{"formula": "Ba₂N", "sg": "R-3m, No. 166", "xc": "Meep, on r2SCAN", "wire grid polarizer contrast ratio at 193 nm [dB]": 13.2, "WGP transmittance at 193 nm [%]": 25}
{"formula": "SrSbO₂Br", "sg": "Cmcm, No. 63", "case": "gap: HSE06, wavelength: 193, period: 100, width: 30, height: 150", "xc": "Meep, on r2SCAN with the gap of HSE06", "wire grid polarizer contrast ratio at 193 nm [dB]": 32.0, "WGP transmittance at 193 nm [%]": 23}
{"formula": "GaAl4Sb5", "sg": "R3m", "xc": "Meep, on r2SCAN+rVV10 with the gap of HSE06", "wire grid polarizer contrast ratio at 193 nm [dB]": 14.0, "WGP transmittance at 193 nm [%]": 33}
{"formula": "MgSiO3", "sg": "Pbcn", "xc": "Meep, on r2SCAN with the gap of HSE06", "wire grid polarizer contrast ratio at 193 nm [dB]": 0.1, "WGP transmittance at 193 nm [%]": 97}